Calculated properties

Fe2CoGe (space group #123) by DFT (PBEsol) → net moment 5.10 μB/formula unit
ScGeAsO6 (space group P312) by r2SCAN meta-GGA → magnetic moment 0.00 μB per formula unit
KMoCl6 (space group #11) by r2SCAN+U+rVV10 → magnetic moment per formula unit 0.00 μB
EuCa2Sn4 (space group #71) by DFT (PBEsol) (remark: another spin order may be lower) → net magnetic moment per f.u. 7.03 μ_B
Th2NpSi2 (space group #127) by r2SCAN meta-GGA → magnetic moment 0.00 μB/formula unit
GaAl3N4 (space group #121) by HSE06 hybrid DFT → net magnetic moment 0.00 μB per formula unit
CoSb2O3Br2 (space group #2) by r2SCAN+rVV10 → total magnetic moment 0.00 μB per formula unit
SrMo2O4 (space group #2) by r2SCAN meta-GGA → net moment per formula unit 0.00 μB
smirnite (Bi2O2(TeO3)) by PBE0 → magnetic moment 0.00 μB per formula unit
merwinite (Ca3MgSi2O8) by r2SCAN meta-GGA → total magnetic moment per formula unit 0.00 μB
Mn2NiP (space group I-4) by r2SCAN meta-GGA → total spin moment 0.00 μB/formula unit
ScB (space group #166) by r2SCAN+rVV10 → magnetic moment 0.00 μB/formula unit
K4CuO2Br2 (space group #72) by r2SCAN+rVV10 → net magnetic moment 0.00 μB/formula unit
KAu3Sn2 (space group #15) by r2SCAN meta-GGA → total magnetic moment per formula unit 0.00 μB
Ge5Te6 (space group R-3m) by r2SCAN+rVV10 → net magnetic moment 0.00 μB per formula unit
Li2Mn2F7 (space group #2) by r2SCAN+U (remark: the magnetic order is undecided) → total magnetic moment 9.00 μB per formula unit
RbSn2VF8 (space group #2) by r2SCAN+U+rVV10 → net moment 2.00 μB/formula unit
Sc2NbVSi2 (space group #115) by HSE03 (remark: doubtful; another spin order may be lower) → total spin moment 1.68 μB per formula unit
MnSiO3 clinopyroxene by revTPSS (remark: in its own antiferromagnetic order) → net magnetic moment 0.00 μB/formula unit
Li2PdAu (space group #225) by r2SCAN meta-GGA → total magnetic moment 0.00 μB per formula unit
YbSe2 (space group #129) by r2SCAN meta-GGA → net moment 0.62 μB/formula unit
La2O2(SO4) (space group C2/c) by r2SCAN+rVV10 → total spin moment 0.00 μB/formula unit
K2FeAuF6 (space group #225) by r2SCAN+U → magnetic moment per formula unit 0.00 μB
Ba3Ti2Se6 (space group #139) by DFT-LDA (remark: doubtful) → total spin moment 0.00 μB/formula unit
Si3As2S3 (space group P21/c) by r2SCAN+rVV10 → total magnetic moment 0.00 μB/formula unit
CaAl2Te4 (space group #97) by r2SCAN+rVV10 → total magnetic moment 0.00 μB/formula unit
ScFeGe2 (space group #55) by r2SCAN meta-GGA → net magnetic moment 0.00 μB/formula unit
Mn3Cu3AsP2 (space group P-62m) by r2SCAN meta-GGA → magnetic moment 4.92 μB per formula unit
Cs4Bi2MnCl12 (space group R-3m) by r2SCAN+U+rVV10 → net moment per formula unit 0.00 μB
CsMnOsO6 (space group #162) by r2SCAN meta-GGA (remark: another spin order may be lower) → total magnetic moment 2.09 μB per formula unit
Ti4AlCO2 (space group #194) by r2SCAN meta-GGA → magnetic moment 0.00 μB/formula unit
Sc4Sn (space group #74) by r2SCAN meta-GGA → net moment per formula unit 3.1 μB